First-principles data

Task: estimate the LDA result for AlCoNbNi (#216) (remark: doubtful).
Answer: volume of the conventional unit cell 200.2 Å³ and number of formula units Z 4